First-principles data

DFT-r2SCAN gives BaAc2NpN5 [Immm] an average electron effective mass of 7.50 m_0.